Computed values

compound; method; dimensionless Fröhlich hole–LO-phonon coupling strength; electron polaron coupling constant α
2H-molybdenum diselenide; r2SCAN; 0.031; 0.025